r2SCAN+U predicts that Ba₁₁BiCu₆W₆O₃₆ in #1 has an E_hull (compound itself excluded from the hull) of 30 meV atom⁻¹ and an electronic density of states at the Fermi level N(E_F) of 0.10 per eV per atom.

r2SCAN+rVV10 predicts that Os₂HfSn in #225 (remark: with spin-orbit coupling) has an E_hull (compound itself excluded from the hull) of 62 meV atom⁻¹.